Simulation summary

We ran DFT-r2SCAN on cubic BeCaPd3 (space group Pm-3m) and found that its density is 7.58 g/cm³, its cohesive energy is 4.23 eV/atom and its states at Fermi level is 0.159 per eV per atom.